Calculated properties

| formula | symmetry | theory | result |
|---|---|---|---|
| monoclinic Cs2VTe2Se | C2/m | r2SCAN+rVV10 | unsigned on-site spin magnetic moment (V, w/ SOC) 0.52 μB |
| orthorhombic CrPd6Au5 | Immm | r2SCAN | unsigned on-site spin magnetic moment (Cr, w/ SOC) 3.47 μB |